Crystal	Space group	Case	Method	Result
Rh-Au compound Rh5Au	#123	-	PBEsol+DMFT	electronic heat capacity coefficient γ 23.064 mJ/(mol K²)
InTiF4	C2/c	-	PET-OMat, harmonic, at constant volume, on a structure that the potential relaxed and DFT didn't	harmonic heat capacity at 298 K by a learned potential 133.8 J/(mol K)
Zr4BN3	#221	-	r²SCAN	lowest optical phonon at the zone centre (negative if imaginary) 203.5 cm⁻¹; mean linear thermal expansion coefficient at 300 K 6.540 10⁻⁶/K; mean Grüneisen parameter at 300 K 1.786; heat capacity at constant pressure at 300 K 158.88 J/(mol K); entropy at 298.15 K 146.80 J/(mol K)
Y4SiSbSe2	P2/m	-	r²SCAN+rVV10	energy above hull 39 meV/atom; cohesive energy 5.44 eV/atom; states at Fermi level 0.23 per eV per atom; unenhanced Sommerfeld coefficient 4.32 mJ/(mol K²); density 5.36 g/cm³; formation energy with spin-orbit coupling -1.643 eV/atom
Ca-Co-Au compound Ca2Co3Au	#166	biaxially strained by -2% in the (10-10) plane	PBEsol+DMFT	electronic heat capacity coefficient γ 116.76 mJ/(mol K²)
yttrium cobalt tin oxide (Y2CoSnO6)	#26	-	PET-OMat, harmonic, at constant volume, on a structure that the potential relaxed and DFT didn't	harmonic heat capacity at 298 K by a learned potential 203 J/(mol K)
sodium lithium gallium arsenide (Na2LiGaAs2)	#64	-	r²SCAN	vibrational entropy (50 K) 18.6 J/(mol K); vibrational entropy (100 K) 65.4 J/(mol K); vibrational entropy (200 K) 143.4 J/(mol K); vibrational entropy (298 K) 196.8 J/(mol K); vibrational entropy (600 K) 297.6 J/(mol K); vibrational entropy (1000 K) 373.2 J/(mol K)
ε-Fe3Ge	-	-	r²SCAN	energy above hull 37 meV/atom; cohesive energy 4.51 eV/atom; states at Fermi level 0.53 per eV per atom; unenhanced Sommerfeld coefficient 5.04 mJ/(mol K²); density 8.13 g/cm³
spinel ZnSc2O4	-	-	r²SCAN	vibrational entropy (50 K) 4.9 J/(mol K); vibrational entropy (100 K) 23.8 J/(mol K); vibrational entropy (200 K) 74.9 J/(mol K); vibrational entropy (298 K) 123.2 J/(mol K); vibrational entropy (600 K) 228.9 J/(mol K); vibrational entropy (1000 K) 314.3 J/(mol K)
Sc-Co-Pt-Sn compound ScCoPtSn	#216	-	r²SCAN	energy above hull 127 meV/atom; cohesive energy 5.13 eV/atom; states at Fermi level 0.23 per eV per atom; unenhanced Sommerfeld coefficient 2.12 mJ/(mol K²); density 10.42 g/cm³; formation energy with spin-orbit coupling -0.690 eV/atom
Mg-Nb-Ir compound MgNbIr2	#139	-	r²SCAN	energy above hull 0.0 meV/atom; cohesive energy 6.19 eV/atom; states at Fermi level 0.26 per eV per atom; unenhanced Sommerfeld coefficient 2.40 mJ/(mol K²); density 13.48 g/cm³; formation energy with spin-orbit coupling -0.583 eV/atom
CuAu-ordered Ga2SbAs	P-4m2	-	r²SCAN+rVV10, harmonic	top of the phonon spectrum by r2SCAN 260 cm⁻¹; vibrational entropy at 298 K by r2SCAN 140.8 J/(mol K); most imaginary phonon (negative, or 0 if there is none) by r2SCAN 0 cm⁻¹; root-mean-square displacement of Sb along one axis at 0 K by r2SCAN 0.0375 Å; mean frequency of Sb's vibrations by r2SCAN 138 cm⁻¹; mean force constant of Sb by r2SCAN 173 N/m